Simulation summary

According to r2SCAN meta-GGA, ScTi₄Co₃Pd₁₂ (R3m) has a conventional cell volume (hexagonal axes, 60 atoms) of 865.2 Å³.
At the rev-vdW-DF2 level, WMo3Se6Te2 (P3m1) shows a conventional cell volume of 259.8 Å³, a number of formula units Z of 1 and a volume per atom of 21.65 Å³.
At the r2SCAN meta-GGA level, NdOsSi (Pnma) shows a conventional cell volume (12 atoms) of 226.7 Å³.
At the DFT-LDA level, MnS₂ (R3̄m) (remark: doubtful) shows a conventional cell volume (hexagonal axes) of 141.4 Å³ and a number of formula units Z of 3.
At the r2SCAN meta-GGA level, quadruple perovskite CaCu₃Ru₄O₁₂ shows a conventional cell volume (40 atoms) of 407.2 Å³.
At the MACE-MPA-0 (machine-learned potential) level, WIr₃ (Pm3̄m) shows a conventional cell volume of 58.68 Å³ and a number of atoms in the cell of 4.
At the r2SCAN+rVV10 level, 1T-PtSe2 (P-3m1) (remark: doubtful: it relaxed to a cell whose proportions differ from the given one's by over 8%) shows a conventional cell volume (Z = 1) of 63.32 Å³.
At the r2SCAN+rVV10 level, YZr2N3 (I4/mmm) shows a conventional cell volume (Z = 2) of 152.6 Å³.
According to PET-OMat-S (machine-learned potential), In₆Al₂N₄AsP₃ (Cm) has a conventional cell volume (32 atoms) of 696.0 Å³.
At the PBE+U level, K₃MnF₇ (P4/mbm) shows a conventional cell volume of 362.1 Å³ and a number of atoms in the cell of 22.
At the r2SCAN meta-GGA level, Rh₅AgSn₂ (C2/m) shows a conventional cell volume of 249.0 Å³ and a number of atoms in the cell of 16.
At the r2SCAN meta-GGA level, Ba₄Hf₃PbO₁₂ (P4/mmm) shows a conventional cell volume (Z = 1) of 296.9 Å³.
According to MACE-MPA-0 (machine-learned potential), HfTa (Cmmm) (remark: doubtful: it relaxed to a cell whose proportions differ from the given one's by over 8%) has a conventional cell volume of 80.15 Å³ and a number of formula units Z of 2.
At the HSE06 hybrid DFT level, BaCuSi₂ (Cmcm) shows a conventional cell volume of 341.8 Å³ and a number of formula units Z of 4.
According to GGA-PBEsol, AgIn₂PSe₂ (I4̄m2) has a conventional cell volume (Z = 2) of 320.1 Å³.
At the r2SCAN meta-GGA level, TlInCr₂O₈ (C2/m) shows a conventional cell volume of 395.5 Å³, a number of formula units Z of 2 and a volume per atom of 16.48 Å³.